CsZn4P3 (P4/mmm), ε_[001] = +2.4%, uniaxial | GGA-PBEsol (remark: doubtful: the smearing may have much effect on the result) | lowest optical phonon at the zone centre (negative if imaginary): -68.87 cm⁻¹
YRhP (I41md) | r²SCAN | colour CIELAB (L*): 78 | colour CIELAB (a*): -5 | colour CIELAB (b*): 5 | colour CIELAB (C*): 7
Ni2AuAl (P4/mmm) | r²SCAN | bulk modulus: 181 GPa
ScTiH4 (P4/mmm) | r²SCAN | largest atomic moment: 0.56 μB | magnetisation: 0.00 T | size of the spin polarisation at Fermi level: 0.00 % | lead of parallel spins over the best other order: -61 meV per magnetic atom